crystal & symmetry & system & functional & ΔE$_{PBE}$ relative to the trial's reported lower-energy structure [meV atom⁻¹] \\
\hline
AlF$_{3}$ & Cmmm & compare: structure & PBE against the same structure & 31 \\